[r2SCAN meta-GGA] monoclinic ordered Ga₀.₅Al₀.₅As₀.₅Sb₀.₅ (Pm, No. 6): unit cell volume = 208.0 Å³, number of atoms in the cell = 8, volume per atom = 26.00 Å³
[DFT (PBEsol)] orthorhombic LiInSnO₄ (Pmc2₁, No. 26): unit cell volume (14 atoms) = 163.8 Å³, volume per atom = 11.70 Å³
[vdW-DF-C09] beta-ZrNCl: unit cell volume (hexagonal axes) = 306.9 Å³, number of formula units Z = 6, volume per atom = 17.05 Å³
[SevenNet-l3i5 (machine-learned potential)] triclinic Au₄Sn₃GeAs₄ (P1, No. 1): unit cell volume = 310.8 Å³, number of formula units Z = 1
[TM] RbUO3 (Pm-3m): unit cell volume = 80.89 Å³, number of atoms in the cell = 5
[SCAN] Ga2PAs (Cm): unit cell volume = 514.3 Å³, number of formula units Z = 6
[HSE06 hybrid DFT] tetragonal TaAg₅Zn₄ (P4/mmm, No. 123): unit cell volume = 162.7 Å³, number of atoms in the cell = 10
[r2SCAN meta-GGA] double perovskite Cs₂AgAuCl₆ (I4/mmm, No. 139): unit cell volume = 594.5 Å³, number of formula units Z = 2
[r2SCAN+rVV10] Fr2KEuBr6 (Fm-3m): unit cell volume = 1627 Å³, number of formula units Z = 4
[r2SCAN meta-GGA] trigonal Li₂Mn(OH)₆ (P31c, No. 159): unit cell volume (30 atoms) = 213.3 Å³
[r2SCAN meta-GGA] monoclinic Ba₃O(TeO₃)₂ (C2/c, No. 15): unit cell volume (Z = 8) = 2035 Å³
[DFT-LDA] Na2Ga (I4/mcm): unit cell volume (12 atoms) = 301.2 Å³, volume per atom = 25.10 Å³